First-principles data

1. tetragonal KRh2SbAs [I4mm, #107]: r²SCAN ⟨V_Bader⟩(K) 21.2 Å³, ⟨V_Bader⟩(Rh) 19.5 Å³, ⟨V_Bader⟩(Sb) 32.0 Å³, ⟨V_Bader⟩(As) 24.7 Å³
2. BaTa2Nb2O6 [P4/mmm]: r²SCAN ⟨V_Bader⟩(Ba) 21.6 Å³, ⟨V_Bader⟩(Ta) 11.9 Å³, ⟨V_Bader⟩(Nb) 13.2 Å³, ⟨V_Bader⟩(O) 11.9 Å³
3. monoclinic MnVS3 [P21/m, #11]: r²SCAN ⟨V_Bader⟩(Mn) 10.0 Å³, ⟨V_Bader⟩(V) 9.4 Å³, ⟨V_Bader⟩(S) 22.8 Å³
4. Sr2AlSbSe5 [Cmc21]: r2SCAN+rVV10 ⟨V_Bader⟩(Sr) 19.3 Å³, ⟨V_Bader⟩(Al) 6.3 Å³, ⟨V_Bader⟩(Sb) 22.6 Å³, ⟨V_Bader⟩(Se) 34.8 Å³
5. tetragonal BaMg4Si3 [P4/mmm, #123]: r²SCAN ⟨V_Bader⟩(Ba) 26.9 Å³, ⟨V_Bader⟩(Mg) 7.4 Å³, ⟨V_Bader⟩(Si) 42.1 Å³
6. HfZrRh6 [P4/mmm]: r²SCAN ⟨V_Bader⟩(Hf) 11.7 Å³, ⟨V_Bader⟩(Zr) 11.7 Å³, ⟨V_Bader⟩(Rh) 16.2 Å³
7. orthorhombic CH3N5 [P212121, #19]: r2SCAN+rVV10 ⟨V_Bader⟩(C) 4.7 Å³, ⟨V_Bader⟩(H) 2.5 Å³, ⟨V_Bader⟩(N) 13.2 Å³
8. Ag2GaSbS4 [Pmn21]: r²SCAN ⟨V_Bader⟩(Ag) 21.7 Å³, ⟨V_Bader⟩(Ga) 12.6 Å³, ⟨V_Bader⟩(Sb) 24.1 Å³, ⟨V_Bader⟩(S) 26.3 Å³
9. hexagonal Y6PdSb2 [P-62m, #189]: r2SCAN+rVV10 ⟨V_Bader⟩(Y) 20.3 Å³, ⟨V_Bader⟩(Pd) 39.6 Å³, ⟨V_Bader⟩(Sb) 42.6 Å³
10. orthorhombic TlH2SCl [Pmma, #51]: r2SCAN+rVV10 ⟨V_Bader⟩(Tl) 32.1 Å³, ⟨V_Bader⟩(H) 6.0 Å³, ⟨V_Bader⟩(S) 31.1 Å³, ⟨V_Bader⟩(Cl) 31.8 Å³
11. tetragonal Mg6InBi [P4/mmm, #123]: r²SCAN ⟨V_Bader⟩(Mg) 11.8 Å³, ⟨V_Bader⟩(In) 59.4 Å³, ⟨V_Bader⟩(Bi) 53.7 Å³
12. orthorhombic CoBe2 [Cmcm, #63]: r²SCAN ⟨V_Bader⟩(Co) 20.4 Å³, ⟨V_Bader⟩(Be) 2.2 Å³
13. orthorhombic CeTbSe2S [Cmcm, #63]: r2SCAN+rVV10 ⟨V_Bader⟩(Ce) 20.6 Å³, ⟨V_Bader⟩(Tb) 16.4 Å³, ⟨V_Bader⟩(Se) 32.0 Å³, ⟨V_Bader⟩(S) 28.6 Å³
14. RuV2Te6 [C2/c]: r2SCAN+rVV10 ⟨V_Bader⟩(Ru) 17.4 Å³, ⟨V_Bader⟩(V) 11.7 Å³, ⟨V_Bader⟩(Te) 36.1 Å³
15. hexagonal Zr5InPb3 [P63/mcm, #193]: r²SCAN ⟨V_Bader⟩(Zr) 17.9 Å³, ⟨V_Bader⟩(In) 24.6 Å³, ⟨V_Bader⟩(Pb) 30.8 Å³
16. triclinic CsCe2US8 [P-1, #2]: r2SCAN+rVV10 ⟨V_Bader⟩(Cs) 37.5 Å³, ⟨V_Bader⟩(Ce) 18.9 Å³, ⟨V_Bader⟩(U) 18.2 Å³, ⟨V_Bader⟩(S) 31.0 Å³
17. EuWF6 [C2/m]: r2SCAN+U ⟨V_Bader⟩(Eu) 18.1 Å³, ⟨V_Bader⟩(W) 12.3 Å³, ⟨V_Bader⟩(F) 17.3 Å³
18. BaPdAuGaSn [P4/nmm]: r²SCAN ⟨V_Bader⟩(Ba) 25.5 Å³, ⟨V_Bader⟩(Pd) 22.7 Å³, ⟨V_Bader⟩(Au) 28.3 Å³, ⟨V_Bader⟩(Ga) 16.7 Å³, ⟨V_Bader⟩(Sn) 24.7 Å³
19. tetragonal TiRh2Zn [P4/mmm, #123]: r²SCAN ⟨V_Bader⟩(Ti) 9.0 Å³, ⟨V_Bader⟩(Rh) 17.5 Å³, ⟨V_Bader⟩(Zn) 11.1 Å³
20. Co3Al2Si3O12 [Ia-3d]: r2SCAN+U ⟨V_Bader⟩(Co) 9.3 Å³, ⟨V_Bader⟩(Al) 3.1 Å³, ⟨V_Bader⟩(Si) 2.8 Å³, ⟨V_Bader⟩(O) 12.1 Å³
21. CdIn2NpCl8 [P2/m]: r2SCAN+U ⟨V_Bader⟩(Cd) 17.6 Å³, ⟨V_Bader⟩(In) 31.0 Å³, ⟨V_Bader⟩(Np) 18.6 Å³, ⟨V_Bader⟩(Cl) 34.2 Å³
22. orthorhombic CdBeSe2 [Pmn21, #31]: r²SCAN ⟨V_Bader⟩(Cd) 20.9 Å³, ⟨V_Bader⟩(Be) 2.5 Å³, ⟨V_Bader⟩(Se) 32.8 Å³
23. rhombohedral LaSc2Pd4Al [R-3m, #166]: r²SCAN ⟨V_Bader⟩(La) 23.3 Å³, ⟨V_Bader⟩(Sc) 11.1 Å³, ⟨V_Bader⟩(Pd) 25.3 Å³, ⟨V_Bader⟩(Al) 8.8 Å³
24. CaFeF6 [P-1]: r2SCAN+U ⟨V_Bader⟩(Ca) 12.2 Å³, ⟨V_Bader⟩(Fe) 6.2 Å³, ⟨V_Bader⟩(F) 15.3 Å³
25. monoclinic NiPd3Ge4 [Pm, #6]: r²SCAN ⟨V_Bader⟩(Ni) 12.4 Å³, ⟨V_Bader⟩(Pd) 16.9 Å³, ⟨V_Bader⟩(Ge) 15.2 Å³
26. trigonal FrK2H3 [P-3m1, #164]: r2SCAN+rVV10 ⟨V_Bader⟩(Fr) 43.0 Å³, ⟨V_Bader⟩(K) 24.4 Å³, ⟨V_Bader⟩(H) 20.4 Å³
27. cubic CuInSn [F-43m, #216]: r²SCAN ⟨V_Bader⟩(Cu) 16.1 Å³, ⟨V_Bader⟩(In) 22.2 Å³, ⟨V_Bader⟩(Sn) 25.7 Å³
28. monoclinic NiPd8Pt2 [C2/m, #12]: r²SCAN ⟨V_Bader⟩(Ni) 11.2 Å³, ⟨V_Bader⟩(Pd) 14.7 Å³, ⟨V_Bader⟩(Pt) 16.5 Å³
29. orthorhombic Nb2Pd2Pt [Immm, #71]: r²SCAN ⟨V_Bader⟩(Nb) 13.3 Å³, ⟨V_Bader⟩(Pd) 16.3 Å³, ⟨V_Bader⟩(Pt) 19.9 Å³
30. orthorhombic Mg5Pd6Si [Cmmm, #65]: r²SCAN ⟨V_Bader⟩(Mg) 5.5 Å³, ⟨V_Bader⟩(Pd) 23.8 Å³, ⟨V_Bader⟩(Si) 13.4 Å³
31. monoclinic CsRbFe2Cl8 [C2/m, #12]: r2SCAN+U+rVV10 ⟨V_Bader⟩(Cs) 38.7 Å³, ⟨V_Bader⟩(Rb) 28.9 Å³, ⟨V_Bader⟩(Fe) 11.2 Å³, ⟨V_Bader⟩(Cl) 34.3 Å³
32. monoclinic Cs3NaIn2Br6 [C2/m, #12]: r2SCAN+rVV10 ⟨V_Bader⟩(Cs) 39.7 Å³, ⟨V_Bader⟩(Na) 10.6 Å³, ⟨V_Bader⟩(In) 32.9 Å³, ⟨V_Bader⟩(Br) 44.2 Å³